First-principles data

Q: What does GGA-PBEsol give for Sn2GeSi5 [Pmm2]?
A: The unit cell volume is 188.6 Å³ and the number of formula units Z is 1.

Task: estimate the r²SCAN result for octalithium plumbate [R-3, #148].
Answer: unit cell volume (hexagonal axes, Z = 3) 412.6 Å³

Q: What does GGA-PBEsol give for SrFe₂P₂ [I4/mmm, #139]?
A: The unit cell volume is 158.4 Å³ and the number of atoms in the cell is 10.

Q: What does r²SCAN give for Ti₃Fe₄Ru₂Si₃ [I4/mmm, #139]?
A: The unit cell volume is 287.0 Å³ and the number of atoms in the cell is 24.

Task: estimate the GGA-PBEsol result for Co₃CuAl₃ [R3m, #160].
Answer: unit cell volume (hexagonal axes, 21 atoms) 260.1 Å³

Task: estimate the r²SCAN result for Co₇Al₁₁ [R-3m, #166].
Answer: unit cell volume (hexagonal axes) 736.0 Å³ and number of formula units Z 3

Q: What does rev-vdW-DF2 give for SnWS₃Se [P3m1, #156]?
A: The unit cell volume (Z = 1) is 127.8 Å³.

Task: estimate the GGA-PBE result for rhombohedral PZO [R3m, #160].
Answer: unit cell volume (hexagonal axes) 224.4 Å³ and number of atoms in the cell 15

Task: estimate the r²SCAN+U result for Ni₂ScRuO₆ [R3, #146].
Answer: unit cell volume (hexagonal axes, Z = 3) 315.9 Å³ and volume per atom 10.53 Å³

Q: What does GGA-PBE give for AuScO₂ [P6₃/mmc, #194]?
A: The unit cell volume (8 atoms) is 113.0 Å³.

Task: estimate the r²SCAN+rVV10 result for P₂NHF₄ [P2₁/c, #14].
Answer: unit cell volume 439.4 Å³ and number of atoms in the cell 32

Q: What does r²SCAN+U give for K₂HgFe₂O₅ [P2/c, #13]?
A: The unit cell volume (20 atoms) is 345.4 Å³.

Task: estimate the GGA-PBEsol result for lithium hexafluoroarsenate [Fm-3m, #225].
Answer: unit cell volume 435.0 Å³ and number of formula units Z 4

Q: What does GGA-PBEsol give for Ni2Si [Pnma]?
A: The unit cell volume is 127.4 Å³ and the number of atoms in the cell is 12.

Q: What does GGA-PBE give for Sn₂GeSeTe₂ [P3m1, #156]?
A: The unit cell volume is 179.3 Å³ and the number of atoms in the cell is 6.

Task: estimate the r²SCAN result for Hf₂TiC₃ [P-3m1, #164].
Answer: unit cell volume (Z = 1) 70.37 Å³ and volume per atom 11.73 Å³